First-principles data

tetragonal La₅Zn₂Si (I4/mcm, No. 140) / r2SCAN / mean Bader charge (La) 0.92 e / mean Bader charge (Zn) -1.33 e / mean Bader charge (Si) -1.95 e
monoclinic lithium metaplumbate (C2/c, No. 15) / r2SCAN / mean Bader charge (Li) 0.91 e / mean Bader charge (Pb) 2.05 e / mean Bader charge (O) -1.29 e
orthorhombic YPdZn₄ (Cmcm, No. 63) / r2SCAN / mean Bader charge (Y) 1.66 e / mean Bader charge (Pd) -0.96 e / mean Bader charge (Zn) -0.18 e
triclinic AgBiVO₅ (P-1, No. 2) / r2SCAN / mean Bader charge (Ag) 1.08 e / mean Bader charge (Bi) 1.98 e / mean Bader charge (V) 2.24 e / mean Bader charge (O) -1.06 e
Cu3Al (P4/mmm) / r2SCAN / mean Bader charge (Cu) -0.54 e / mean Bader charge (Al) 1.61 e
MnSnSe3 (P21/m) / r2SCAN+rVV10 / mean Bader charge (Mn) 1.16 e / mean Bader charge (Sn) 1.20 e / mean Bader charge (Se) -0.79 e
monoclinic Cr5Te8 (C2/m) / r2SCAN+rVV10 / mean Bader charge (Cr) 0.97 e / mean Bader charge (Te) -0.61 e
trigonal cesium nitrate / r2SCAN / mean Bader charge (Cs) 0.92 e / mean Bader charge (N) 0.88 e / mean Bader charge (O) -0.60 e
orthorhombic ordered VW₀.₅Mo₁.₅ (Cmmm, No. 65) / r2SCAN / mean Bader charge (V) 0.69 e / mean Bader charge (W) -0.61 e / mean Bader charge (Mo) -0.26 e
Sr(ClO3)2 (Fdd2) / r2SCAN / mean Bader charge (Sr) 1.74 e / mean Bader charge (Cl) 2.24 e / mean Bader charge (O) -1.04 e
orthorhombic ThH₂Se (Pmmn, No. 59) / r2SCAN / mean Bader charge (Th) 2.28 e / mean Bader charge (H) -0.59 e / mean Bader charge (Se) -1.10 e
hexagonal LaHfPd₄Al₂ (P-6m2, No. 187) / r2SCAN / mean Bader charge (La) 1.53 e / mean Bader charge (Hf) 1.78 e / mean Bader charge (Pd) -1.57 e / mean Bader charge (Al) 1.49 e